First-principles data

crystal  symmetry  theory  unit cell volume (15 atoms) [Å³]
Ca1 Cl9 Mn2 Tl3  No. 164  r2SCAN+U+rVV10  396.6